First-principles data

Ti2GaN MAX phase(10-10) surface
functional: r²SCAN
remark: on (10−10), C next to Ga, O to Ti
barrier to splitting adsorbed CO2 in r2SCAN: 0.92 eV

CuSn2As3(010) surface [Cc]
functional: r²SCAN
remark: on (010), C next to As, O to As and Sn
barrier to splitting adsorbed CO2 in r2SCAN: 1.85 eV
barrier to splitting gaseous CO2 in r2SCAN: 1.697 eV
energy of CO2's fragments side by side in r2SCAN: 1.58 eV
transition-state energy for splitting CO2 in r2SCAN: 1.70 eV